Simulation summary

r2SCAN meta-GGA run on D022 TiAl3 [I4/mmm], dilute Pt solute (remark: it replaces Ti) finished: enthalpy of solution at saturation = 1.11 eV, solute misfit volume = -2.8 Å³ per solute atom
PET-MAD-S 1.6 (machine-learned potential) run on tetragonal BaCuO2SeSr [I4/mmm] finished: atomic volume = 18.9 Å^3/atom
r2SCAN+rVV10 shifted to the HSE06 gap run on monoclinic CsI4In2Na [P2/m] finished: static index of refraction (electronic only) = 2.11, electronic dielectric constant = 4.44, optical constant n at 589 nm = 2.24, optical birefringence (λ → ∞) = 0.017, Δn(589 nm) = 0.019, photon energy at which the direct absorption coefficient reaches 1 μm⁻¹ = 2.89 eV
r2SCAN meta-GGA run on trigonal PtS3Sn2Te3 [P3m1] finished: near-Fermi-level density of states (DOS, window half-width ≈ 0.2 eV) = 0.205 states/eV per atom
r2SCAN with spin–orbit coupling run on monoclinic BiO4Y [C2/c] (remark: The undoped crystal's own electrons and holes change the coefficient by 10 μV/K or more up to 10¹⁸ per cm³ at 900 K, and the second set's often at heavier doping and lower temperature too. Those values hang on the gap, and on giving electrons and holes the same relaxation time. r2SCAN usually makes a gap too narrow. HSE06 gives these bands a gap of 2.27 eV) finished: intrinsic thermopower at 900 K = -608 μV/K
HSE06 hybrid DFT run on monoclinic BaCa2Ge3La3Sn3 [C2] finished: computed band gap Eg = 0.00 eV
r2SCAN shifted to the HSE06 gap run on RbB3N2H12 [P21/c] finished: refractive index n at 36° from [100] (λ = 589 nm) = 1.55, refractive index at 29° from [001] at a wavelength of 589 nm = 1.57, index of refraction along b at a wavelength of 589 nm = 1.57
r2SCAN meta-GGA run on tetragonal Al5Co4Ta [P4/mmm] finished: near-Fermi-level density of states (DOS, window half-width ≈ 0.2 eV) = 0.398 states/eV per atom
HSE06 hybrid DFT run on orthorhombic BiO3Y [Pnma], Zr replacing Y (ZrY) finished: transition level (+/−) above Ev = 2.68 eV, transition level (+/−) below Ec = 1.27 eV
linear response in PBEsol, with spin-orbit coupling run on cubic Ag3Pt [Pm-3m] finished: λep including spin-orbit effects = 0.13
r2SCAN with HSE06 band edges run on cubic Ba2GaNbO6 [Fm-3m], N replacing O (NO) finished: donor level (+/0) above Ev = 1.46 eV, donor level (+/0) below Ec = 3.35 eV, acceptor level (0/−) above Ev = 1.72 eV, acceptor level (0/−) below Ec = 3.09 eV
r2SCAN meta-GGA run on tetragonal IrRh3Ti4 [P4/mmm] finished: interband contribution to ε2 at 3 eV = 22, interband contribution to ε2 at 5 eV = 13
r2SCAN+rVV10 run on MgTe(11-20) covered by CoSi2(110) (remark: this method failed a lab check: work of separation) finished: work of separation = 1.01 J/m^2
r2SCAN+rVV10 run on monoclinic C3H4BrCdN3S [P2_1/c] finished: effective mass of holes in the b direction = 1.5 m₀, mh* (∥ c) = 2.8 m₀
HSE06 with spin–orbit coupling run on BiAsSe3 [R3m], holes finished: maximum power factor divided by relaxation time at 300 K = 18 ×10¹⁰ W/(m K² s), maximum power factor divided by relaxation time at 600 K = 39 ×10¹⁰ W/(m K² s), maximum power factor divided by relaxation time at 900 K = 61 ×10¹⁰ W/(m K² s)
r2SCAN meta-GGA run on BaSc4In5 [P4/mmm] finished: lightness in the CIE L*a*b* color space = 78, color coordinate a* = -1, colour coordinate b* = 2, CIE 1976 a,b chroma = 3
r2SCAN with spin–orbit coupling run on FeRh4CuIn2 [P4/mmm] finished: MCA constant = -0.42 MJ/m³, magnetocrystalline energy = -0.31 meV per magnetic atom, spin magnetization μ₀M = 0.48 T
HSE06 with spin–orbit coupling run on trigonal SSb [P-3m1], p-type conduction finished: thermopower S with 1e+18 carriers/cm³ at 300 K = -71 μV/K, thermopower S with 1e+19 carriers/cm³ at 300 K = -29 μV/K, thermopower S with 1e+20 carriers/cm³ at 300 K = 84 μV/K, thermopower S with 1e+21 carriers/cm³ at 300 K = 11 μV/K
r2SCAN meta-GGA run on RbCuPdS5 [P21/m] finished: atomic volume = 22.2 Å^3/atom
HSE03 run on monoclinic BrClH2O2PbSr [Cm] finished: computed band gap Eg = 4.25 eV
MEAM (force field) run on orthorhombic PdTi5 [Cmmm], +1% [100] uniaxial strain finished: minimum optical phonon frequency ω_min at the Γ point (imaginary modes negative) = 74.71 cm^-1
r2SCAN meta-GGA run on orthorhombic BaCuO3Sr [Pmmm], (1+1) SL finished: density = 5.880 g/cm^3, mean nearest-neighbour (NN) spacing = 2.171 Å, unit cell dimension a = 3.668 Å, length of lattice vector b = 4.031 Å, c = 12.86 Å, average distance from Ba to its 7 nearest neighbors = 2.689 Å
HSE06 hybrid DFT run on AlSiP [P3m1] finished: computed band gap Eg = 1.63 eV
r2SCAN+rVV10 with HSE06 band edges run on film of Ru(0001) on ZnGa2O4(001) finished: n-type SBH = 1.07 eV
r2SCAN meta-GGA run on monoclinic NiPdSi2 [P2_1/m] finished: interband contribution to ε2 at 3 eV = 15, interband contribution to ε2 at 5 eV = 11
r2SCAN+U run on rhombohedral C2CrNaO6 [R-3] finished: mean local plus induced spin moment per Cr atom = 3 Bohr magnetons
r2SCAN+rVV10 run on film of Ta(110) on Ti-terminated Ti5Si3(10−11) finished: work of separation = 4.26 J/m^2, Wad (capped at 2γ_metal) = 4.26 J/m^2, wetting angle = 61 °, interface spacing = 1.81 Å
revPBE run on Ag2MoI4O14 [C2/c] finished: enthalpy of formation = -0.43 eV/atom
r2SCAN+rVV10 run on AgTa2S4 [P3m1] finished: interband contribution to ε2 at 3 eV = 9.5, interband contribution to ε2 at 5 eV = 6.8
HSE06 hybrid DFT run on tetragonal AgCeNSe [P4/nmm] finished: computed band gap Eg = 1.58 eV
r2SCAN meta-GGA run on monoclinic Ga5Pt2Sc4 [P2/m] finished: DOS(EF) = 0.49 per eV per atom
HSE06 with spin–orbit coupling run on tetragonal CaGe2Rh2 [I4/mmm] finished: a-axis Seebeck coefficient αa (undoped, T = 300 K) = 0 μV/K, a-axis Seebeck coefficient αa (undoped, T = 600 K) = -1 μV/K, a-axis Seebeck coefficient αa (undoped, T = 900 K) = -1 μV/K, thermoelectric power of the undoped crystal parallel to the c axis at 300 K = 1 μV/K, thermoelectric power of the undoped crystal parallel to the c axis at 600 K = 2 μV/K, thermoelectric power of the undoped crystal parallel to the c axis at 900 K = 3 μV/K